compound  space group  method  remark  result
Mo2IrO6  P-3m1  rMS-RPBEl  not the ground state  unit-cell volume 91.02 Å³; number of formula units Z 1
BiSeI  P2_1/m, No. 11  r2SCAN+rVV10  -  unit-cell volume 215.7 Å³; number of atoms in the cell 6; volume per atom 35.94 Å³
GeSb2S4  I-4m2  DFT (LDA)  -  conventional cell volume 315.2 Å³; number of atoms in the cell 14
GaSbSe  P3m1  r2SCAN+rVV10  -  unit cell volume 172.1 Å³; number of atoms in the cell 6; volume per atom 28.68 Å³